DFT results

## MoCrB$_{2}$ in I-4m2, #119
r²SCAN results
unit-cell volume: 151.2 Å³
number of formula units Z: 4
volume per atom: 9.450 Å³